Simulation summary

At the r²SCAN+rVV10 level, the In(101)/InGaAs2(112) [zincblende (110)] interface shows a shortest nearest-neighbour distance across the interface of 2.70 Å and a potential step due to the interface dipole of -0.69 eV. According to r²SCAN+rVV10, I4/mmm In(101) on Fd-3m Si(111) has a shortest nearest-neighbour distance across the interface of 2.70 Å. At the r²SCAN+rVV10 level, the MnPt(001)/PtP2(100) interface shows a shortest nearest-neighbour distance across the interface of 2.30 Å and a potential step due to the interface dipole of -1.05 eV. According to r²SCAN+rVV10, the hexagonal YSi2(11-20)/Ti3Se4(10-10) interface has a shortest nearest-neighbour distance across the interface of 2.43 Å and a work function of YSi2 minus that of Ti3Se4 of 0.18 eV.